Al₂CuSe₄ (#121) by r2SCAN meta-GGA -> elastic tensor component C11 60.5 GPa, elastic tensor component C12 44.3 GPa, elastic tensor component C13 28.9 GPa, elastic tensor component C33 66.8 GPa, elastic tensor component C44 27.6 GPa, elastic tensor component C66 28.3 GPa
Ba4ZnGa (P4/mmm) by r2SCAN+rVV10 -> elastic tensor component C11 36.2 GPa, elastic tensor component C12 11.2 GPa, elastic tensor component C13 7.9 GPa, elastic tensor component C33 22.9 GPa, elastic tensor component C44 7.5 GPa, elastic tensor component C66 15.4 GPa
Ti2TaNbC4 (P2/m) by r2SCAN meta-GGA -> elastic tensor component C11 567 GPa, elastic tensor component C12 144 GPa, elastic tensor component C13 159 GPa, elastic tensor component C22 581 GPa, elastic tensor component C23 157 GPa, elastic tensor component C33 563 GPa
LaAg3Au (P21/m) by r2SCAN meta-GGA -> elastic tensor component C11 106 GPa, elastic tensor component C12 65.2 GPa, elastic tensor component C13 85.6 GPa, elastic tensor component C22 113 GPa, elastic tensor component C23 64.6 GPa, elastic tensor component C33 105 GPa
Y(SeO3)F (P21/c) by r2SCAN meta-GGA -> elastic tensor component C11 212 GPa, elastic tensor component C12 34.6 GPa, elastic tensor component C13 32.3 GPa, elastic tensor component C22 123 GPa, elastic tensor component C23 32.9 GPa, elastic tensor component C33 132 GPa
AlCaSiN₃ (#4) by r2SCAN meta-GGA -> elastic tensor component C11 312 GPa, elastic tensor component C12 107 GPa, elastic tensor component C13 128 GPa, elastic tensor component C22 355 GPa, elastic tensor component C23 76.1 GPa, elastic tensor component C33 352 GPa
SnY₄N₃ (#194) by r2SCAN meta-GGA -> elastic tensor component C11 244 GPa, elastic tensor component C12 68.6 GPa, elastic tensor component C13 66.6 GPa, elastic tensor component C33 243 GPa, elastic tensor component C44 82.5 GPa
AgLa₂Si₃ (#44) by r2SCAN meta-GGA -> elastic tensor component C11 113 GPa, elastic tensor component C12 60.7 GPa, elastic tensor component C13 53.2 GPa, elastic tensor component C22 149 GPa, elastic tensor component C23 52.1 GPa, elastic tensor component C33 191 GPa
Zn₂CuRh (#123) by r2SCAN meta-GGA -> elastic tensor component C11 235 GPa, elastic tensor component C12 118 GPa, elastic tensor component C13 146 GPa, elastic tensor component C33 213 GPa, elastic tensor component C44 107 GPa, elastic tensor component C66 87.2 GPa
KVO₂(SO₄)·H₂O (#19) by r2SCAN meta-GGA -> elastic tensor component C44 11.8 GPa, elastic tensor component C55 23.5 GPa, elastic tensor component C66 20.3 GPa
KHoC₂O₆ (#15) by r2SCAN meta-GGA -> elastic tensor component C44 15.1 GPa, elastic tensor component C55 28.7 GPa, elastic tensor component C66 73.5 GPa, elastic tensor component C15 6.6 GPa, elastic tensor component C25 -7.3 GPa, elastic tensor component C35 5.7 GPa
Al₅Ni₂Ba (#71) by r2SCAN meta-GGA -> elastic tensor component C11 162 GPa, elastic tensor component C12 50.6 GPa, elastic tensor component C13 23.9 GPa, elastic tensor component C22 170 GPa, elastic tensor component C23 46.7 GPa, elastic tensor component C33 110 GPa